1. ilmenite-type zinc metagermanate, temperature: 300, grain: 20, mass of: Zn, mass: 24.3: Boltzmann equation in r²SCAN, with Zn's mass set to 24.3 direction-averaged κ_L (20 nm grains, 300 K, r²SCAN phonon BTE, one element's mass changed) 5.00 W/m·K